First-principles data

Calculations on Mg3Si2 in P4/mbm with HISS yield a cell volume V (Z = 2) of 190.2 Å³.

With GGA-PBE, we obtain for NaF in P63/mmc a volume of the conventional unit cell (Z = 2) of 62.68 Å³.

With PBE+D3(BJ), we obtain for ZnO a unit-cell volume (4 atoms) of 48.65 Å³ and a volume per atom of 12.16 Å³.

Calculations on WPrN3 in Pna21 with r2SCANh yield a unit cell volume of 255.0 Å³ and a number of atoms in the cell of 20.

With r²SCAN, we obtain for BiAsO3 in P-1 a unit cell volume of 154.7 Å³, a number of formula units Z of 2 and a volume per atom of 15.47 Å³.

Calculations on LaYAl6 in P-6m2 with GGA-PBEsol yield a unit cell volume (8 atoms) of 163.4 Å³ and a volume per atom of 20.43 Å³.

Calculations on InAu2Ag in F-43m with r²SCAN yield a unit cell volume of 294.9 Å³, a number of formula units Z of 4 and a volume per atom of 18.43 Å³.

With revTPSS, we obtain for AgCaP in P63/mmc a conventional cell volume of 123.8 Å³ and a number of formula units Z of 2.

Calculations on AlAgPdHf in F-43m with GGA-PBEsol yield a unit cell volume (16 atoms) of 266.1 Å³.

With r2SCAN+rVV10, we obtain for C2H4N4S in P21/c a cell volume of 431.6 Å³ and a number of formula units Z of 4.

Calculations on Cd2Mg3S5 in I-4m2 with r²SCAN yield a conventional cell volume of 473.2 Å³ and a number of formula units Z of 2.

Calculations on Ge2BiSb3Te8 in Cm with PET-OMat-S (machine-learned potential) yield a cell volume V (Z = 2) of 877.5 Å³ and a volume per atom of 31.34 Å³.

Calculations on CaSe2O5 in Pbca with r²SCAN yield a volume of the unit cell of 967.0 Å³ and a number of atoms in the cell of 64.

With r2SCAN+rVV10, we obtain for Bi2Pb2S5 in P-3m1 a volume of the conventional unit cell (Z = 1) of 235.3 Å³.

Calculations on CrLi2O3 in Fdd2 with r2SCAN+U yield a unit cell volume of 804.5 Å³ and a number of atoms in the cell of 96.

Calculations on CaAgSb in Pnma with PBEsol0 yield a volume of the unit cell (Z = 4) of 290.1 Å³ and a volume per atom of 24.17 Å³.

Calculations on ScB3O6 in R3 with r²SCAN yield a cell volume (hexagonal axes, 30 atoms) of 237.9 Å³ and a volume per atom of 7.930 Å³.

Calculations on V7Te in Im-3m with r²SCAN yield a volume of the unit cell (16 atoms) of 224.8 Å³ and a volume per atom of 14.05 Å³.

Calculations on Cd3ZnMg2Se4Te2 in Cm with PET-OMAD-S (machine-learned potential) yield a cell volume of 686.2 Å³ and a number of atoms in the cell of 24.

With HSE, we obtain for PdTiO4 in Cmmm a unit cell volume (12 atoms) of 124.1 Å³.

With r²SCAN, we obtain for Ag3ClF3 in P-1 a unit cell volume (Z = 2) of 238.1 Å³.

With r²SCAN, we obtain for Zr5Al3 in I4/mcm a conventional cell volume of 663.4 Å³ and a number of formula units Z of 4.

Calculations on Y2Fe9Al8 in R-3m with r²SCAN yield a cell volume V (hexagonal axes) of 831.6 Å³ and a number of atoms in the cell of 57.

With DFT-LDA, we obtain for SnCs in Cmcm a volume of the unit cell (8 atoms) of 359.3 Å³.

With MACE-MPA-0 (machine-learned potential), we obtain for V6Mo3ZnSn2 in Immm a unit cell volume (Z = 2) of 359.5 Å³.

With r²SCAN, we obtain for antiperovskite Mn3ZnN in Pm-3m a conventional cell volume (5 atoms) of 61.30 Å³ and a volume per atom of 12.26 Å³.

With r²SCAN, we obtain for Bi2TeS in R3m a unit cell volume (hexagonal axes) of 345.7 Å³ and a number of formula units Z of 3.

With r2SCAN+rVV10, we obtain for MnMg4Te4S in I-4 a conventional cell volume (Z = 2) of 609.2 Å³.

With PET-OMat-S (machine-learned potential), we obtain for ordered Ga0.5Al0.5Bi in P3m1 a unit-cell volume (4 atoms) of 135.3 Å³ and a volume per atom of 33.82 Å³.

Calculations on Bi3AsTe3 in P21/m with r2SCAN+rVV10 yield a cell volume V (Z = 2) of 467.9 Å³.

Calculations on Co8FeS8 in Fm-3m with r²SCAN yield a cell volume V of 910.5 Å³, a number of formula units Z of 4 and a volume per atom of 13.39 Å³.

Calculations on LiAgPtSn in F-43m with r²SCAN yield a unit cell volume of 268.7 Å³ and a number of atoms in the cell of 16.